thallium cerium uranium oxide Tl2CeU3O12 (R-3m, #166) by r²SCAN -> O 2p orbital occupancy per atom 4.5, centroid of the occupied O 2p PDOS (E_VBM = 0) -1.87 eV
C11H17NO2 (P2_1, #4) by r2SCAN+rVV10 -> band gap pressure coefficient -94.5 meV/GPa, calculated derivative of the band gap with respect to ln V 1.43 eV, calculated hydrostatic deformation potential of the lowest direct gap (dE/d ln V) 1.51 eV, bulk modulus (K) 15.1 GPa
lanthanum rhodium nickel silicide LaRhNiSi2 (P4/nmm, #129) by r²SCAN -> average volume per atom 16.7 Å³ per atom
tetragonal HfO2(101) on a cubic Ir(111) substrate by r2SCAN+rVV10 (remark: an idealized interface; this method failed its lab check) -> clamped-ion inverse interface capacitance -0.1 m²/F, additional equivalent oxide thickness (EOT) with clamped ions 0.0 angstrom
Im-3m Nb(100) on Fd-3m Y2Ti2O7(100) by r2SCAN+rVV10 (remark: this method failed a lab check: work of separation) -> interface separation energy 1.77 J/m2
chalcopyrite ZnSiN2 by r²SCAN -> VB1–VB2 splitting 0.44 eV
samarium niobium oxide Sm5Nb2O12 (C2/m, #12) by HSE (remark: 4f moments left out) -> magnitude of the largest Nb magnetic moment within atomic spheres 0.20 Bohr magnetons
Na(110) on Ti2N(101) (anti-rutile structure) by r2SCAN+rVV10 -> work of interfacial separation per unit area 1.11 J/m2, adhesion energy Wad (capped at twice the metal's surface energy) 0.53 J/m2, wetting angle 0 deg, interfacial separation 2.26 angstrom